Computed values

BaMgO2 [#63] | r2SCAN | rigidity modulus: 45.2 GPa | Young modulus: 117 GPa | Poisson's ratio σ: 0.29 | theoretical density: 5.11 g/cc | B: 94.1 GPa | universal anisotropy factor A_U: 0.48
Ta4Ni2N [#227] | r2SCAN | rigidity modulus: 126 GPa | Young modulus: 326 GPa | Poisson's ratio σ: 0.29 | theoretical density: 14.8 g/cc | B: 260 GPa | universal anisotropy factor A_U: 0.00
Ta3Fe3N [#227] | r2SCAN | rigidity modulus: 129 GPa | Young modulus: 328 GPa | Poisson's ratio σ: 0.27 | theoretical density: 13 g/cc | B: 243 GPa | universal anisotropy factor A_U: 0.06
La3Ag2In [#123] | r2SCAN | rigidity modulus: 17.9 GPa | Young modulus: 48.3 GPa | Poisson's ratio σ: 0.35 | theoretical density: 7.17 g/cc | B: 52.6 GPa | universal anisotropy factor A_U: 1.1
NiZn5 [P-62m] | r2SCAN | rigidity modulus: 47.6 GPa | Young modulus: 126 GPa | Poisson's ratio σ: 0.32 | theoretical density: 8.19 g/cc | B: 119 GPa | universal anisotropy factor A_U: 0.43
MoCr4Al [#216] | r2SCAN | rigidity modulus: 106 GPa | Young modulus: 277 GPa | Poisson's ratio σ: 0.31 | theoretical density: 7.23 g/cc | B: 240 GPa | universal anisotropy factor A_U: 0.07
ZnSnSbP [#24] | r2SCAN+rVV10 | rigidity modulus: 32.8 GPa | Young modulus: 83.4 GPa | Poisson's ratio σ: 0.27 | theoretical density: 5.29 g/cc | B: 60.5 GPa | universal anisotropy factor A_U: 0.53
Sc3Co2Ge3 [#63] | r2SCAN | rigidity modulus: 73.0 GPa | Young modulus: 181 GPa | Poisson's ratio σ: 0.24 | theoretical density: 5.93 g/cc | B: 115 GPa | universal anisotropy factor A_U: 0.07
black dioptase (CuSiO3) [R-3] | r2SCAN | rigidity modulus: 34.9 GPa | Young modulus: 92.5 GPa | Poisson's ratio σ: 0.33 | theoretical density: 2.98 g/cc | B: 88.4 GPa | universal anisotropy factor A_U: 1.3
goosecreekite (CaAl2Si6O16·5H2O) | r2SCAN | rigidity modulus: 32.0 GPa | Young modulus: 79.9 GPa | Poisson's ratio σ: 0.25 | theoretical density: 2.22 g/cc | B: 49.5 GPa | universal anisotropy factor A_U: 0.60; vs experiment: density = 2.21 g/cm³ (goosecreekite)
Cr2P4O13 (chromium(III) tetraphosphate) [#14] | r2SCAN+U | rigidity modulus: 57.8 GPa | Young modulus: 136 GPa | Poisson's ratio σ: 0.18 | theoretical density: 3.19 g/cc | B: 68.9 GPa | universal anisotropy factor A_U: 0.57
Sc2NiPt3Ga2 [#156] | r2SCAN | rigidity modulus: 45.2 GPa | Young modulus: 124 GPa | Poisson's ratio σ: 0.37 | theoretical density: 11 g/cc | B: 154 GPa | universal anisotropy factor A_U: 0.27